Computed values

Task: estimate the r²SCAN+rVV10 result for monoclinic SrRhSb in P2$_1$/c, no. 14.
Answer: unit cell volume (12 atoms) 307.4 Å³

Q: What does r²SCAN give for trigonal B$_5$AlAs$_2$Sb$_4$ in P3m1, no. 156?
A: The unit cell volume is 217.9 Å³ and the number of atoms in the cell is 12.

Task: estimate the r²SCAN result for hexagonal TiTa$_2$B$_6$ in P6/mmm, no. 191.
Answer: unit cell volume (Z = 1) 80.19 Å³

Task: estimate the r²SCAN result for tetragonal Na$_2$HgSiO$_4$ in I-4, no. 82.
Answer: unit cell volume 223.4 Å³, number of atoms in the cell 16 and volume per atom 13.96 Å³